Computed values

At the HSE06 level, the Mg 2p3/2 photoelectron line of Bi₂MgHfO₆ (#14) shows a BE relative to the VBM of 47.61 eV.
At the r²SCAN level, the Al 2p core level of Ga7AlP8 (F-43m) (reference: aluminium, in space group 225) shows a BE relative to the VBM of 72.61 eV, a core-level shift (CLS) of -0.09 eV, a core-level shift excluding final-state screening of -0.86 eV and a screening contribution to ΔEB of 0.77 eV.
According to r²SCAN, the Ge 3d photoelectron line of trigonal GeSb₄Te₇ (reference: germanium, in space group 227) has a BE relative to the VBM of 29.85 eV, a core-level shift (CLS) of 0.49 eV, a core-level shift excluding final-state screening of 0.60 eV and a screening contribution to ΔEB of -0.11 eV.
According to HSE06, the C 1s core level of C16H12CoN2O6 (P21/c) has a BE relative to the VBM of 282.93 eV.
According to r²SCAN, the S 2p photoelectron line of ordered GeSe₀.₂₅S₀.₇₅ (#2) (reference: 2H-TaS2, in space group 194) has a BE relative to the VBM of 161.49 eV, a core-level shift (CLS) of 0.68 eV, a core-level shift excluding final-state screening of 0.58 eV and a screening contribution to ΔEB of 0.10 eV.
At the HSE06 level, the Al 2p3/2 photoelectron line of ordered Ga₀.₅Al₀.₅Sb (#115) shows a BE relative to the VBM of 73.00 eV.
At the HSE06 level, the Nb 3d5/2 photoelectron line of Sr₄Nb₂O₉ (#176) shows a BE relative to the VBM of 202.74 eV.
At the HSE06 level, the O 1s photoelectron line of Li₇TaO₆ (#146) shows a BE relative to the VBM of 526.52 eV.
At the HSE06 level, the O 1s photoelectron line of Ba₄Nb₂O₉ (#176) shows a BE relative to the VBM of 526.24 eV.
According to r²SCAN, the Zn 2p photoelectron line of Cu₂ZnSiSe₄ (#31) (reference: zinc, in space group 194) has a BE relative to the VBM of 1022.24 eV, a core-level shift (CLS) of 0.44 eV, a core-level shift excluding final-state screening of -0.55 eV and a screening contribution to ΔEB of 1.00 eV.
At the HSE06 level, the Ga 2p3/2 photoelectron line of ordered In₀.₁₂₅Ga₀.₈₇₅Sb (#216) shows a BE relative to the VBM of 1113.95 eV.
At the r²SCAN level, the Ca 2p photoelectron line of CaF₂ (#225) (reference: calcium, in space group 225) shows a BE relative to the VBM of 343.31 eV, a core-level shift (CLS) of -2.89 eV, a core-level shift excluding final-state screening of -6.75 eV and a screening contribution to ΔEB of 3.87 eV.